Simulation summary

orthorhombic Ti13Ge3 [No. 25] was studied in DFT-r2SCAN, where its per-atom electron population of the occupied Ti(3d) states equals 3.0, its Ti 3d-band center vs. EF (occupied states) equals -1.25 eV, its per-atom electron population of the occupied Ge(4s) states equals 1.4, its Ge 4s-band center vs. EF (occupied states) equals -9.27 eV, its per-atom electron population of the occupied Ge(4p) states equals 3.3 and its Ge 4p-band center vs. EF (occupied states) equals -3.26 eV.
Within DFT-r2SCAN, SrAu11Ga [C2/m] is found to have a DOS(EF) of 0.25 per eV per atom.
Within r2SCAN+rVV10 with HSE06 band edges, Pnma NiSi (111) deposited on P6_3/mmc InGaO3 (10-10) (remark: this method failed a lab check: a barrier's change between two metals on one substrate) is found to have a ΦBn of 0.14 eV and a ΦBp of 3.16 eV.
Within DFT-r2SCAN, a neutral vacant Ca site in monoclinic BaCaN4 [No. 5] (24-atom cell, from the pure elements) is found to have a defect formation energy of 3.02 eV.
tetragonal niobium dioxide [No. 88] was studied in DFT-r2SCAN (remark: without LO-TO splitting), where its top zone-centre optical mode equals 768 cm^-1.
Within DFT-r2SCAN, Mg2Ir5CuB2 [P4/mbm] (remark: elastically unstable) is found to have a density ρ of 14.3 g/cc.
Within DFT-r2SCAN, tetragonal CaLaB12 [No. 123] is found to have a principal component of the electric field gradient at the calcium site of 0.01 ×10²¹ V/m², a principal component of the electric field gradient at the lanthanum site of 0.29 ×10²¹ V/m², an EFG asymmetry (La) of 0.00, an absolute value of eQV_zz/h at the lanthanum nucleus of 1.45 MHz and a highest nuclear quadrupole resonance frequency of lanthanum of 0.310 MHz.
Mn interstitial migration in ordered zincblende SiGe (charge state 0, unpaired electrons: 3) was studied in DFT-HSE06, where its three-dimensional diffusion barrier equals 0.60 eV.
Within r2SCAN+rVV10, Pm-3m ZrRu(100) on P-6m2 WC(10-10) is found to have a work of separation (WoS) of 4.98 J/m2, a d_min (film–substrate) of 2.19 angstrom and a contact potential of -1.15 eV.
tetragonal YAgCr2O8 [No. 82] was studied in DFT-r2SCAN, where its electron DOS mass mde equals 2.7 m_0, its CB effective density of states at 300 K equals 1.1e+20 per cm³, its energy offset of the second conduction band from the first equals 0.32 eV, its effective mass of holes equals 6.9 m_0, its density-of-states mass md* for holes equals 16 m_0 and its VB effective density of states at 300 K equals 1.5e+21 per cm³.
Within r2SCAN+rVV10, orthorhombic Ba2LaInSe5 [No. 36] is found to have a V/N of 30.9 Å³ per atom.
monoclinic YBS3 [No. 12] was studied in TASK, where its calculated bandgap equals 2.46 eV.
triclinic SeF [No. 1] was studied in r2SCAN+rVV10, where its single-crystal elastic constant C45 equals -1.0 GPa, its single-crystal elastic constant C46 equals -2.6 GPa and its single-crystal elastic constant C56 equals 2.8 GPa.
Within DFT-r2SCAN, tetragonal LaPd2SbAs [No. 129] is found to have a DOS(EF) of 0.32 per eV per atom.
Within r2SCAN with HSE06 band edges, Mn on the Cu site in monoclinic LaCuSe2 [No. 14] (remark: further charges may be stable) is found to have a zero-phonon line for hole capture in charge state 0 of 1.42 eV, a lattice reorganization energy λ (h⁺ capture, initial q = 0) of 0.20 eV, a ⟨ħω⟩ (h⁺ capture, initial q = 0) of 19 meV and a luminescence peak if a centre of charge 0 captures a hole radiatively of 1.22 eV.
BaFeTe3 [Cmcm] was studied in DFT-r2SCAN, where its density ρ equals 5.38 g/cc, its energy relative to competing phases equals 72 meV/atom, its cohesive energy equals 3.54 eV/atom and its Fermi-level density of states equals 0.24 per eV per atom.
Within DFT-r2SCAN, tetragonal BaSrAg2S2F2 [No. 99] is found to have a per-atom electron population of the occupied Ag(4d) states of 9.9, a VBM-referenced center of mass of the occupied Ag 4d partial DOS of -3.43 eV, a per-atom electron population of the occupied Ba(5p) states of 6.0, a VBM-referenced center of mass of the occupied Ba 5p partial DOS of -12.10 eV, a per-atom electron population of the occupied S(3p) states of 5.2 and a VBM-referenced center of mass of the occupied S 3p partial DOS of -2.20 eV.
Within DFT-HSE06, tetragonal Eu2O2Te [No. 139] is found to have a calculated bandgap of 0.00 eV.
Within SCAN, Nb on the Al site (site 3 of 5) in tetragonal titanium trialuminide [No. 139] (8.33% Nb) is found to have an electronic DOS in a window of about ±0.4 eV centered on the Fermi energy of 0.402 states/eV per atom.
tetragonal SrCu4P2 [No. 136] was studied in DFT-r2SCAN, where its formation enthalpy equals -0.44 eV/atom.
monoclinic SrAg6Al4Ge2O12 [No. 12] was studied in DFT-r2SCAN, where its formation enthalpy equals -2.06 eV/atom.
monoclinic NH4(HF)7F [No. 14] was studied in r2SCAN+rVV10, where its formation enthalpy equals -1.49 eV/atom.
orthorhombic Mg2NiO3 [No. 71] (at 300 K) was studied in r2SCAN+U, where its κL equals 32 W/m-K, its isotopically pure lattice thermal conductivity equals 34 W/m-K, its lattice thermal conductivity at a grain size of 100 nm equals 15 W/m-K, its lattice contribution to the thermal diffusivity equals 9.5 mm²/s, its constant-volume heat capacity equals 3.41 MJ/(m³ K) and its specific-heat-weighted anharmonic phonon linewidth in percent of frequency equals 0.92.
Within DFT-r2SCAN, a neutral Y vacancy in SrY2Si3O10 [P-1] (site 2i at 0.36 0.75 0.99, Y-rich) is found to have a total moment difference (final − initial) of 1 Bohr magnetons.